| Crystal | Symmetry | Functional | Unit cell volume [Å³] | Number of formula units Z |
|---|---|---|---|---|
| Y₂CoNiIn₄ | Amm2, No. 38 | AM05 | 319.8 | 2 |